Computed values

Compound; System; Method; Remark; Result
amorphous Hf2Si2O5N2; W on Hf's site, mean over sites; HSE06 hybrid DFT; "this method missed its lab check in oxides; a learned potential made the glass"; "ε_vert(+2→+1) − E_VBM 3.03 eV; vertical trap depth below the conduction band edge for q = +2 → +1 1.36 eV; ε_vert(+1→+2) − E_VBM 0.94 eV; vertical trap depth below the conduction band edge for q = +1 → +2 3.44 eV; ε_vert(+1→0) − E_VBM 3.79 eV; vertical trap depth below the conduction band edge for q = +1 → 0 0.64 eV"
a-La₀.₁₈₁₈Hf₀.₁₈₁₈O₀.₆₃₆₄; zirconium replacing hafnium, mean over sites; HSE06 hybrid DFT; "this method missed its lab check; a learned potential made the glass"; "ε_vert(-1→0) − E_VBM 3.50 eV; vertical trap depth below the conduction band edge for q = -1 → 0 1.83 eV"
a-Y₀.₄O₀.₆; carbon interstitial defect, mean over sites; HSE06 hybrid DFT; "this method missed its lab check; a learned potential made the glass"; "ε_vert(+3→+4) − E_VBM 1.00 eV; vertical trap depth below the conduction band edge for q = +3 → +4 4.16 eV; ε_vert(+3→+2) − E_VBM 3.92 eV; vertical trap depth below the conduction band edge for q = +3 → +2 1.24 eV; ε_vert(+2→+1) − E_VBM 4.99 eV; vertical trap depth below the conduction band edge for q = +2 → +1 0.13 eV"